Calculated properties

1. La3AmO7 in Cmcm: r²SCAN Am atomic magnetic moment μ(Am) 3.96 Bohr magnetons
2. ZrVO4 in C2/c: r²SCAN formation energy -3.18 eV atom⁻¹
3. Cs4UO2(CO3)3 in C2/c: r²SCAN average Bader volume of Cs 35.6 Å3, average Bader volume of U 14.2 Å3, average Bader volume of C 3.5 Å3, average Bader volume of O 16.7 Å3
4. BaSrSi in Pnma: r²SCAN K_0 24 GPa
5. B2 ZrZn: r²SCAN formation energy -0.33 eV atom⁻¹
6. LiTlVI6 in C2: HSE theoretical bandgap 0.00 eV
7. BaPtGa3 in C2/c, Cd substituting for Ga (5-fold site), 1 in 18: MACE-MPA-0 (machine-learned potential) substitution energy 0.53 eV
8. AgBSe2 in P-1: r²SCAN+rVV10 shifted to the HSE06 gap theoretical offset of the absorption onset above the band gap 0.31 eV, E_onset (direct absorption, α = 10/μm) 2.79 eV, direct absorption coefficient at 589 nm 0.00 per μm, photovoltaic efficiency limit of a 0.5 μm film from direct optical transitions 12.9 %
9. KTlCu2Cl4 in I222: r²SCAN cell parameter a 7.461 Å, b 7.463 Å, c-axis lattice parameter 7.665 Å, mass density 3.987 g/cm³, average nearest-neighbor distance ⟨d_NN⟩ 2.385 Å, average Cl nearest-neighbor distance 2.123 Å
10. Ba2CaReO6 in Fm-3m: r²SCAN mass density 6.75 g/cm³
11. Sr3MgAl in Cmcm: r²SCAN modulus of rigidity 14.2 GPa, Young's modulus E 34.5 GPa, Poisson's ratio 0.22, mass density 2.77 g/cm³, bulk modulus 20.4 GPa, universal anisotropy index A^U 0.55
12. Ba3Cr2O7 in P-1: HSE max abs(m) in Cr atomic spheres 1.69 Bohr magnetons
13. Cs2BeBr4 in Pnma: HSE theoretical direct band gap 5.94 eV, theoretical band gap including spin-orbit coupling 5.86 eV
14. SiC in P3m1, arsenic replacing silicon, Wyckoff position 1b at (1/3, 2/3, 0.6), growth conditions that minimize the defect formation energy: r²SCAN with HSE06 band edges formation energy for E_F in the middle of the band gap 1.40 eV
15. huntite-type SmFe3(BO3)4(11-23) slab, terminated by O over 2 O and B, from the bulk band edges: r²SCAN+U (remark: 4f levels left out) surface IP 6.92 eV
16. Mg16TaAl12 in I-43m: r²SCAN volume-specific absorption cross-section σ_abs/V of a small sphere in H₂O (400–700 nm) 6.9 μm²/μm³, volume-specific absorption cross-section σ_abs/V of a small sphere in H₂O (700–1350 nm) 2.1 μm²/μm³
17. CaZrSb(001) slab in I4/mmm: r²SCAN work function 2.24 eV
18. Sr2Ag4In5 in Immm: r²SCAN modulus of rigidity 20.2 GPa, Young's modulus E 53.4 GPa, Poisson's ratio 0.32, mass density 7.30 g/cm³, bulk modulus 49.6 GPa, universal anisotropy index A^U 1.0
19. Y2SiO4S in Pbcm: r²SCAN RMS atomic displacement (O, a axis, 298 K) 0.075 Å, rms vibrational amplitude of O in the b direction at 298 K 0.076 Å, rms displacement of O along c at 298 K 0.077 Å, RMS atomic displacement (S, a axis, 298 K) 0.093 Å, rms vibrational amplitude of S in the b direction at 298 K 0.103 Å, rms displacement of S along c at 298 K 0.079 Å
20. NaAuF5 in P-1: r²SCAN theoretical direct band gap 2.16 eV, theoretical band gap including spin-orbit coupling 1.93 eV
21. Ti3Rh4Cu in P4/mmm: r²SCAN mean imaginary part of the interband dielectric function from 800 to 2500 nm 36
22. alpha-quartz GeO2 in P3121, interstitial H: r²SCAN (remark: the host may rearrange around H_i(-1)) (+1/-1) CTL above the VBM 3.84 eV
23. Rb3Fe(PO4)2 in C2/m: HSE max abs(m) in Fe atomic spheres 4.14 Bohr magnetons
24. Bi deposited on AlGaAs2(001): r²SCAN with HSE06 band edges (remark: this method failed a lab check: a barrier's change between two contacts on one III–V crystal; this method failed a lab check: a barrier's change between two nitrides or other such compounds on Si or Ge) n-type barrier height 0.76 eV, p-type barrier height 0.98 eV